formula & symmetry & theory & result \\
\hline
CoSeI & Pmmn & r²SCAN & average Co spin magnetic moment within the atomic sphere 0.23 μ_B \\
Zr5FeSn3 & No. 193 & r²SCAN & average Fe spin magnetic moment within the atomic sphere 2.42 μ_B \\